Calculated properties

monoclinic AuInS (space group No. 14) / HSE06+SOC / undoped electrical conductivity over relaxation time along the best-conducting direction at 900 K: 0.0044 ×10¹⁸ per Ω m s / second-largest eigenvalue of the σ/τ tensor at zero doping and 900 K: 0.0031 ×10¹⁸ per Ω m s / undoped σ/τ along the least conducting axis at 900 K: 0.0025 ×10¹⁸ per Ω m s
tetragonal RhGa3 (space group No. 136) / r2SCAN+SOC (remark: The undoped crystal's own electrons and holes change the coefficient by 10 μV/K or more up to 10²¹ per cm³ at 300 K, up to 10²¹ at 600 K and up to 10²¹ at 900 K, and the second set's often at heavier doping and lower temperature too. Those values, of which some even have their sign reversed, hang on the overlap, and on giving electrons and holes the same relaxation time. HSE06 gives these bands no gap) / intrinsic electrical conductivity divided by the relaxation time at 300 K: 65 ×10¹⁸ per Ω m s / intrinsic electrical conductivity divided by the relaxation time at 600 K: 71 ×10¹⁸ per Ω m s / intrinsic electrical conductivity divided by the relaxation time at 900 K: 77 ×10¹⁸ per Ω m s
monoclinic V2MoO8 (space group No. 12) / r2SCAN+SOC (remark: The undoped crystal's own electrons and holes change the coefficient by 10 μV/K or more up to 10²⁰ per cm³ at 300 K, up to 10²¹ at 600 K and up to 10²¹ at 900 K, and the second set's often at heavier doping and lower temperature too. Those values, of which some even have their sign reversed, hang on the gap, and on giving electrons and holes the same relaxation time. r2SCAN usually makes a gap too narrow) / undoped σ/τ along the least conducting axis at 300 K: 0.0033 ×10¹⁸ per Ω m s / undoped σ/τ along the least conducting axis at 600 K: 0.019 ×10¹⁸ per Ω m s / undoped σ/τ along the least conducting axis at 900 K: 0.044 ×10¹⁸ per Ω m s
AgP3Se6 (space group C2) / r2SCAN+SOC (remark: The undoped crystal's own electrons and holes change the coefficient by 10 μV/K or more up to 10¹⁸ per cm³ at 900 K, and the second set's often at heavier doping and lower temperature too. Those values hang on the gap, and on giving electrons and holes the same relaxation time. r2SCAN usually makes a gap too narrow. HSE06 gives these bands a gap of 1.38 eV) / intrinsic electrical conductivity divided by the relaxation time at 600 K: 0.00025 ×10¹⁸ per Ω m s / intrinsic electrical conductivity divided by the relaxation time at 900 K: 0.013 ×10¹⁸ per Ω m s